First-principles data

1. TaAs (Cmcm): PET-OMAD-S (machine-learned potential) conventional cell volume 401.2 Å³, number of formula units Z 12, volume per atom 16.71 Å³
2. Lu6YIn5O18 (Cm): r²SCANh volume of the unit cell 816.6 Å³, number of formula units Z 2
3. TlPb2Br5 (I4/mcm): DFT-PBE cell volume (Z = 4) 1076 Å³
4. MoRh2Pt (Pmm2): DFT-r2SCAN unit cell volume 58.04 Å³, number of atoms in the cell 4
5. In5GaP6 (P31m): PET-MAD-S 1.6 (machine-learned potential) unit-cell volume (Z = 1) 296.7 Å³
6. Rb2WF4Cl2 (C2/m): PET-MAD-S 1.6 (machine-learned potential) conventional cell volume 383.1 Å³, number of formula units Z 2
7. HfZnAl (Imma): DFT-r2SCAN unit cell volume 197.9 Å³, number of formula units Z 4, volume per atom 16.49 Å³
8. CsBe2Cl5 (P31m): r²SCAN+rVV10 cell volume 192.2 Å³, number of atoms in the cell 8
9. LiGaSnF6 (P312): DFT-r2SCAN unit cell volume (9 atoms) 118.2 Å³
10. Ba2SrV2O8 (R3m): DFT-r2SCAN unit cell volume (hexagonal axes, 39 atoms) 594.8 Å³
11. BaSrHfNbO6 (F-43m): DFT-PBEsol volume of the conventional unit cell (Z = 4) 544.4 Å³
12. Dy4MnAl12 (Im-3m): DFT-PBE conventional cell volume (Z = 2) 641.9 Å³
13. ZrMo2O6 (P21/c): DFT-r2SCAN conventional cell volume (72 atoms) 833.0 Å³, volume per atom 11.57 Å³
14. Zr3N4 (Pnma): DFT-HSE06 volume of the unit cell (28 atoms) 343.4 Å³, volume per atom 12.26 Å³
15. LiHfPtIn (F-43m): DFT-r2SCAN unit cell volume 269.9 Å³, number of formula units Z 4
16. Y4Te2SeS (P2/m): r²SCAN+rVV10 volume of the unit cell 204.4 Å³, number of atoms in the cell 8, volume per atom 25.55 Å³
17. BaYPd2Al4 (Amm2): DFT-PBEsol volume of the conventional unit cell (16 atoms) 336.4 Å³, volume per atom 21.02 Å³
18. Cd5S3Se2 (R3m): PET-MAD-S 1.6 (machine-learned potential) cell volume (hexagonal axes) 800.3 Å³, number of atoms in the cell 30
19. TiNb2N3 (P-3m1): PET-MAD-S 1.6 (machine-learned potential) conventional cell volume 62.10 Å³, number of formula units Z 1, volume per atom 10.35 Å³
20. Cu2Zn3 (Fdd2): DFT-r2SCAN volume of the unit cell (40 atoms) 511.6 Å³
21. Mg2Cl3Br (P3m1): PBE+D4 volume of the unit cell 140.7 Å³, number of formula units Z 1, volume per atom 23.45 Å³
22. Ru2CoNiAl4 (P4mm): DFT-PBEsol volume of the conventional unit cell 99.24 Å³, number of atoms in the cell 8
23. La2CoNiO6 (R-3): r²SCAN+rVV10 volume of the conventional unit cell (hexagonal axes, 30 atoms) 336.8 Å³
24. TlPbLaF6 (P3): DFT-PBEsol conventional cell volume (9 atoms) 143.7 Å³
25. hcp Zn (P63/mmc): MACE-MPA-0 (machine-learned potential) unit-cell volume 30.37 Å³, number of atoms in the cell 2
26. MnFe4Pt5 (P2/m): DFT-PBEsol (remark: not the ground state) unit cell volume 135.7 Å³, number of formula units Z 1
27. Ba2Ca2SbAsO (I4mm): r²SCAN+rVV10 volume of the conventional unit cell (Z = 2) 396.5 Å³, volume per atom 28.32 Å³
28. In2PN (P-4m2): DFT-r2SCAN volume of the conventional unit cell (Z = 1) 80.96 Å³
29. CoNiSi2Sb2 (R3m): DFT-PBE cell volume V (hexagonal axes) 311.2 Å³, number of atoms in the cell 18
30. Pt2ZnSi (P21/m): DFT-PBEsol cell volume (8 atoms) 122.6 Å³
31. InAlP2 (P-4m2): GFN1-xTB (tight binding) unit-cell volume 95.00 Å³, number of formula units Z 1, volume per atom 23.75 Å³
32. Tl4Cr2F2I3Cl3 (C2): SevenNet-l3i5 (machine-learned potential) unit cell volume (28 atoms) 847.3 Å³